First-principles data

1. non-crystalline Si24.7Te8.7O66.7: r2SCAN+rVV10 (remark: a learned potential made the glass) lattice vibrational entropy at room temperature 2.01 k_B per atom, zero-point energy per atom 93.5 meV per atom